Computed values

Q: What does r2SCAN+rVV10 give for Tl$_{3}$LiFr$_{2}$Cl$_{6}$ (Amm2)?
A: The unit-cell volume (24 atoms) is 852.8 Å³ and the volume per atom is 35.53 Å³.